Compound & Symmetry & Theory & Remark & Result \\
\hline
Au1 Nb14 W1 & Cmmm & r²SCAN & - & unit cell volume 568.0 Å³; number of atoms in the cell 32 \\
Ge3 Nb4 & P2/m & r²SCAN & - & conventional cell volume 581.7 Å³; number of formula units Z 5 \\
Ca2HfZrS6 & R3 & PET-MAD-S 1.6+D3(BJ) (machine-learned potential) & - & unit cell volume (hexagonal axes, 30 atoms) 698.7 Å³; volume per atom 23.29 Å³ \\
ordered Cd0.5Zn0.5Se & Cm & GGA-PBE & - & cell volume (16 atoms) 436.0 Å³ \\
Bi-II & - & GGA-PBEsol & doubtful & cell volume V 129.3 Å³; number of atoms in the cell 4 \\
Au5 Bi1 K4 & C2/m & r²SCAN & - & volume of the conventional unit cell 571.4 Å³; number of atoms in the cell 20; volume per atom 28.57 Å³ \\
C1 Ge1 Sn1 V1 & P3m1 & MACE-MPA-0 (machine-learned potential) & - & cell volume V 144.8 Å³; number of formula units Z 2 \\
Au2 O3 Ru1 & P6/mmm & r²SCAN & - & unit cell volume 175.1 Å³; number of formula units Z 2 \\
Au7 Ba4 F32 La1 & P1 & r²SCAN & - & unit cell volume (Z = 1) 743.2 Å³ \\
alpha-GeSe & - & rev-vdW-DF2 & - & unit cell volume (Z = 4) 189.1 Å³ \\
Ni1 Pd1 Sn2 & P4mm & r²SCAN & - & cell volume (Z = 1) 71.88 Å³ \\
Mo1 N2 Ru3 & P3m1 & HSE & - & unit cell volume 66.26 Å³; number of atoms in the cell 6 \\